We ran r2SCAN meta-GGA on PdAu6Al (space group Amm2) and found that its formation energy from the elements is -0.19 eV per atom.